Simulation summary

r2SCAN+rVV10 gives Cs2HgZnF6 (P-6m2, no. 187) a total spin moment of 0.00 μB per formula unit.
GAM gives Fe14AlGe (Cmmm, no. 65) a total spin moment of 34.98 μB per formula unit.
r2SCAN predicts that Cr2RhPt (I-4m2, no. 119) has a total spin moment of 0.00 μB per formula unit.
r2SCAN+rVV10 gives Cd2SeCl2 (P3m1) a total spin moment of 0.00 μB per formula unit.
HSE06 gives NbV4Co (F-43m, no. 216) (remark: another spin order may be lower) a total spin moment of 2.92 μB per formula unit.
PBEsol predicts that VNbO4 (I-4m2, no. 119) (remark: another spin order may be lower) has a total spin moment of 1.82 μB per formula unit.
PBEsol gives VCo2Pb (Fm-3m) (remark: another spin order may be lower) a total spin moment of 2.97 μB per formula unit.
r2SCAN gives PdVSe2 (C2/m) a total spin moment of 0.00 μB per formula unit.
r2SCAN gives CsZr3F13 (P-3m1, no. 164) a total spin moment of 0.00 μB per formula unit.
PBE predicts that VFeO3 (R3, no. 146) has a total spin moment of 0.01 μB per formula unit.
r2SCAN+rVV10 gives NaCd2InS4 (R32, no. 155) a total spin moment of 0.00 μB per formula unit.
r2SCAN gives CoIr4Zn2SiB2 (P4/mbm, no. 127) (remark: the magnetic order is undecided) a total spin moment of 0.00 μB per formula unit.